Computed values

monoclinic lanthanum disilicate (011)/rhombohedral strontium cyanamide (01-12)
functional: r2SCAN+rVV10 with HSE06 band edges
valence offset (film less substrate): -1.54 eV
conduction offset (film less substrate): 1.00 eV